r²SCAN+SOC gives SrMgLa2 (Pmm2, #25) a volume of the unit cell (Z = 1) of 148.5 Å³.